Simulation summary

| compound | space group | method | remark | magnetic moment [μB/formula unit] |
|---|---|---|---|---|
| CsTiTeSe | Cc | r2SCAN+SOC | another spin order may be lower | 1.00 |
| Zr3FeCo8 | R3m | DFT (r2SCAN) | - | 12.70 |
| BaMg<sub>2</sub>CoGa | P4/mmm | DFT (r2SCAN) | - | 0.00 |
| Rb4MoS4 | P-43m | rSCAN | another spin order may be lower | 2.00 |
| SrRh<sub>2</sub>Bi<sub>2</sub> | P4/nmm | DFT (r2SCAN) | the magnetic order is undecided | 0.00 |
| Cs<sub>2</sub>Zn<sub>2</sub>(SO<sub>4</sub>)<sub>3</sub> | P1 | DFT (r2SCAN) | - | 0.00 |
| RbAgZrS3 | Cmcm | r2SCAN+rVV10 | - | 0.00 |
| KMoON | P6<sub>3</sub>mc | r2SCAN+rVV10 | - | 0.00 |
| Co<sub>3</sub>NiMn<sub>4</sub> | Im-3m | mBEEF | - | 17.58 |
| LiSn | Pm-3m | DFT (PBEsol) | - | 0.00 |
| RbMnSn<sub>3</sub>O<sub>8</sub> | Cm | PBE+U | another spin order may be lower | 4.00 |
| Zr<sub>4</sub>CrC<sub>2</sub>N<sub>3</sub> | I4mm | hybrid DFT (HSE06) | not the ground state | 2.81 |